We ran GGA-PBEsol on N3 V1 Zr2 (P-3m1) (remark: doubtful) and found that its ρ_0λ within the basal plane is 7.855 10⁻¹⁶ Ω m², its ρλ along the c-axis is 9.322 10⁻¹⁶ Ω m², its ν_H is 0.264, its longitudinal wave velocity of the polycrystalline aggregate is 8.286 km s⁻¹, its aggregate shear-wave velocity V_S is 4.695 km s⁻¹ and its Debye temperature from elastic wave velocities is 706.1 K.

We ran GGA-PBEsol on Ca2N (calcium subnitride) (R-3m) and found that its ρ_0λ within the basal plane is 21.95 10⁻¹⁶ Ω m² and its ρλ along the c-axis is 249.7 10⁻¹⁶ Ω m².

When beta-elemental tin (I4_1/amd) (-1.6% (001) biaxial strain) is calculated with GGA-PBEsol, the ρ_0λ within the basal plane is 7.989 10⁻¹⁶ Ω m², the ρλ along the c-axis is 9.233 10⁻¹⁶ Ω m², the energy relative to the unstrained structure is 5.663 meV/atom and the average in-plane normal stress (+ tensile, − compressive) is -2.297 GPa.

We ran GGA-PBEsol on B1 Nb1 V1 (P3m1) (cell parameters taken from NbVC) and found that its ρ_0λ within the basal plane is 7.506 10⁻¹⁶ Ω m² and its ρλ along the c-axis is 14.65 10⁻¹⁶ Ω m².

When AlB2-type TaB2 (P6/mmm) is calculated with r²SCAN, the ρ_0λ within the basal plane is 5.826 10⁻¹⁶ Ω m² and the ρλ along the c-axis is 5.536 10⁻¹⁶ Ω m².

When α-titanium (P6_3/mmc) (+3% equibiaxial strain in (0001), other strain components zero) is calculated with r²SCAN, the ρ_0λ within the basal plane is 12.55 10⁻¹⁶ Ω m², the ρλ along the c-axis is 11.34 10⁻¹⁶ Ω m², the energy relative to the unstrained structure is 25.59 meV/atom and the average in-plane normal stress (+ tensile, − compressive) is 7.375 GPa.

We ran DFT-LDA on hcp scandium (P6_3/mmc) and found that its ρ_0λ within the basal plane is 13.35 10⁻¹⁶ Ω m² and its ρλ along the c-axis is 5.041 10⁻¹⁶ Ω m².

We ran r²SCAN on C1 Mo1 Si1 W1 (P3m1) and found that its ρ_0λ within the basal plane is 20.88 10⁻¹⁶ Ω m² and its ρλ along the c-axis is 11.34 10⁻¹⁶ Ω m².